Simulation summary

[r2SCAN+U] Ca2Mn3O8 in C2/m, (100) surface, on: anion: adsorption energy of atomic hydrogen on a surface anion = -0.53 eV